Calculated properties

α-tantalum hemicarbide by r²SCAN+rVV10 => density 15.09 g/cm³, energy above competing phases -124 meV/atom, cohesive energy 8.84 eV/atom, states at Fermi level 0.21 per eV per atom [measured: density 15.1 g/cm³ (298 K); Ta2C (hexagonal): cohesive energy 8.58 eV per atom (atomization energy from thermochemical data at 298 K)]